DFT results

When Co3Cu2Ga8 (Cmmm, #65) is calculated with r2SCAN, the cell volume is 367.4 Å³, the number of formula units Z is 2 and the volume per atom is 14.13 Å³.